First-principles data

According to PBEsol, TaWMo (Amm2) has a unit cell volume of 193.6 Å³ and a number of formula units Z of 4. At the optB88-vdW level, cubic perovskite BaNbO<sub>3</sub> shows a unit cell volume of 70.12 Å³ and a number of formula units Z of 1. At the HSE06 level, Ca2OPo (P4/nmm) shows a unit cell volume of 192.0 Å³, a number of formula units Z of 2 and a volume per atom of 24.00 Å³. At the WC level, Li2SnO3 (Cmmm) shows a unit cell volume of 129.4 Å³, a number of atoms in the cell of 12 and a volume per atom of 10.78 Å³. According to PBEsol, Hf2MoRu (P4/mmm) has a unit cell volume of 68.38 Å³ and a number of formula units Z of 1. According to r²SCAN+rVV10, Bi<sub>2</sub>InS<sub>4</sub> (R-3m, #166) has a unit cell volume (hexagonal axes, 21 atoms) of 525.8 Å³. At the r²SCAN+rVV10 level, Ta<sub>6</sub>CrMo<sub>5</sub> (Immm, #71) shows a unit cell volume of 388.8 Å³ and a number of formula units Z of 2. At the PBEsol level, KNCO (R3m, #160) shows a unit cell volume (hexagonal axes) of 236.7 Å³ and a number of atoms in the cell of 12. At the r2SCAN level, Cs<sub>6</sub>WO<sub>6</sub> (R-3, #148) shows a unit cell volume (hexagonal axes, Z = 3) of 914.2 Å³ and a volume per atom of 23.44 Å³. According to optB88-vdW, PbZn<sub>3</sub>S<sub>4</sub> (P-43m, #215) has a unit cell volume (8 atoms) of 190.9 Å³. According to PET-OMat-S (machine-learned potential), CuAu<sub>5</sub> (C2/m, #12) has a unit cell volume of 204.2 Å³ and a number of atoms in the cell of 12. At the r²SCAN+D3(BJ) level, Cu<sub>2</sub>As<sub>2</sub>SeS (Pc, #7) shows a unit cell volume (12 atoms) of 207.5 Å³. At the PET-OMAD-S (machine-learned potential) level, Sc3GaAlN5 (Cm) shows a unit cell volume (20 atoms) of 205.8 Å³. At the HSE06 level, La<sub>2</sub>TaNbO<sub>8</sub> (P2, #3) shows a unit cell volume of 164.4 Å³ and a number of formula units Z of 1. At the r²SCAN+D3(BJ) level, Li3Cl2Br (I4/mmm) shows a unit cell volume of 211.4 Å³ and a number of atoms in the cell of 12. At the r²SCAN+rVV10 level, Rb<sub>2</sub>HgSe<sub>2</sub> (Ibam, #72) shows a unit cell volume (Z = 4) of 696.0 Å³. At the r2SCAN level, Na<sub>2</sub>Fe<sub>5</sub>O<sub>7</sub> (C2, #5) shows a unit cell volume of 347.2 Å³ and a number of formula units Z of 2. According to PBEsol, Al<sub>2</sub>GaN<sub>3</sub> (I4/mmm, #139) has a unit cell volume (12 atoms) of 104.1 Å³. At the HSE06 level, Ag<sub>2</sub>InAlS<sub>2</sub>Se<sub>2</sub> (P1, #1) shows a unit cell volume of 197.7 Å³ and a number of atoms in the cell of 8. At the r2SCAN level, In<sub>5</sub>N<sub>2</sub>PAs<sub>2</sub> (Imm2, #44) shows a unit cell volume (Z = 2) of 439.0 Å³. According to r²SCAN+D3(BJ), AsPTe<sub>3</sub> (P2/m, #10) has a unit cell volume (Z = 2) of 271.1 Å³ and a volume per atom of 27.11 Å³. According to PET-MAD-S 1.6 (machine-learned potential), YSc2AlN4 (C2) has a unit cell volume of 368.2 Å³ and a number of atoms in the cell of 32. According to r2SCAN, HfAlSi (P3<sub>2</sub>12, #153) has a unit cell volume of 155.2 Å³ and a number of atoms in the cell of 9. At the PET-OMAD-S (machine-learned potential) level, Nb<sub>2</sub>CSi (P6<sub>3</sub>/mmc, #194) shows a unit cell volume (Z = 2) of 109.7 Å³.